Computed values

CaYCu<sub>2</sub>Ge<sub>2</sub> (space group P-3m1) was studied in HSE06, where its volume of the unit cell equals 118.9 Å³ and its number of atoms in the cell equals 6. Rh3In (space group P63/mmc) was studied in PBEsol, where its volume of the unit cell equals 119.0 Å³ and its number of atoms in the cell equals 8. Within r2SCAN, Cu2MgRh4S8 (space group R-3m) is found to have a volume of the unit cell (hexagonal axes, Z = 3) of 743.4 Å³. lanthanum gallium garnet (La<sub>3</sub>Ga<sub>5</sub>O<sub>12</sub>) (space group Pm) was studied in HSE06, where its volume of the unit cell equals 236.2 Å³ and its number of atoms in the cell equals 20.